| formula | space group | functional | G [GPa] | Young's modulus E [GPa] | Poisson ratio (ν) | crystallographic density Dx [g/cm^3] | bulk modulus [GPa] | universal anisotropic index |
|---|---|---|---|---|---|---|---|---|
| Pr2Co15Al2 | R-3m | DFT (r2SCAN) | 52.4 | 140 | 0.34 | 8.02 | 145 | 0.73 |